Computed values

| crystal | space group | functional | size of the largest magnetic moment inside any manganese atomic sphere [Bohr magnetons] |
|---|---|---|---|
| monoclinic MgMnP$_{2}$O$_{7}$ | P2$_{1}$/c | HSE | 4.25 |